| compound | symmetry | method | result |
|---|---|---|---|
| Sr2RuN2 | C2/m | r2SCAN | energy above hull 77 meV/atom; cohesive energy 4.49 eV/atom; states at Fermi level 0.16 per eV per atom; unenhanced Sommerfeld coefficient 1.85 mJ/(mol K²); density 5.46 g/cm³ |
| Au₂Ru₂La₅ | #64 | r2SCAN | energy above hull 30 meV/atom; cohesive energy 4.88 eV/atom; states at Fermi level 0.52 per eV per atom; unenhanced Sommerfeld coefficient 10.98 mJ/(mol K²); density 8.89 g/cm³; formation energy with spin-orbit coupling -0.544 eV/atom |